Computed values

Crystal	Symmetry	Functional	Result
rhombohedral Cu₃Ga₂P₄	R-3m	r2SCAN+rVV10	total spin moment 0.00 μB per formula unit
trigonal La₄Ni₃Ir	P-3m1	r²SCAN	total magnetic moment 0.05 μB per formula unit